Computed values

Compound	Symmetry	Method	Remark	Energy of mixing from Fe5Al3 and Ni5Al3 in the Cmmm structure [meV/atom]
Fe₂Ni₃Al₃	Amm2, No. 38	PET-OMat-S (machine-learned potential)	doubtful: the cell and its end members may not have kept one structure	-9.924